Calculated properties

When Hf2B3 (space group Cmcm) is calculated with G0W0@r²SCAN, the lifetime of electrons at 2 eV by G0W0 is 14.5 fs, the inelastic mean free path of electrons at 2 eV by G0W0 is 10.1 nm, the inelastic mean free path of electrons at 5 eV by G0W0 is 2.2 nm, the lifetime of holes at 2 eV by G0W0 is 8.9 fs and the inelastic mean free path of holes at 2 eV by G0W0 is 2.9 nm.